* CuLu2O14S2Te2 (#2): r²SCAN net moment per formula unit 0.00 μB
* MgBeH3F7 (P3): r2SCAN+rVV10 total spin moment 0.00 μB/formula unit
* BaRu2SSb2 (#123): r²SCAN (remark: another spin order may be lower) net moment 1.97 μB/formula unit
* Ba3BiAlO3 (P21/m): r2SCAN+rVV10 magnetic moment 0.00 μB per formula unit
* cesium copper vanadium selenide (CsCu2VSe4) (#4): r²SCAN total magnetic moment 0.00 μB/formula unit
* manganese iron rhodium silicide (MnFeRhSi) (#216): r²SCAN magnetic moment 0.00 μB per formula unit
* As2Bi2O12Si3 (#199): r²SCAN magnetic moment per formula unit 0.00 μB
* nickel cobalt oxide (Ni3CoO4) (#65): r2SCAN+U total spin moment 1.00 μB/formula unit
* strontium cobalt iridium oxide (Sr2CoIrO6) (#2): r2SCAN+U total magnetization 0.00 μB per formula unit
* stannite-type Cu2SiTe4Zn: HSE06 magnetic moment per formula unit 0.00 μB
* nickel manganese oxide (Ni15MnO16) (#2): r2SCAN+U magnetic moment per formula unit 0.00 μB
* tantalum silicide (Ta2Si) (#140): r²SCAN total magnetic moment 0.00 μB per formula unit
* Zn16Ta7SbN24 (Pm): r2SCANh magnetic moment per formula unit 0.00 μB
* Fe-Co compound Fe6Co (#166): HISS (remark: doubtful: the cells may be in different spin or electronic states, so their differences needn't come from the stated change) magnetic moment per formula unit 18.45 μB
* SrMn2As2 (P-3m1): r²SCAN net magnetic moment 0.00 μB per formula unit
* Rb3Pb2MnF9 (P-3m1): r2SCAN+U total magnetic moment per formula unit 5.00 μB